First-principles data

We ran PBEsol+DMFT on a slab model of the (10-10) surface of AlCu5 (approximately 8 Å in thickness, {11-20}-oriented in the parent hexagonal frame, ruthenium in place of the outermost copper) and found that its Sommerfeld coefficient is 17.724 mJ/(mol K²).